Calculated properties

Q: What does rev-vdW-DF2 give for double perovskite tricalcium tungstate?
A: The cell volume (Z = 2) is 257.2 Å³.

Task: estimate the LAK result for K4MgP14 [P-1].
Answer: volume of the conventional unit cell (Z = 2) 1080 Å³ and volume per atom 28.41 Å³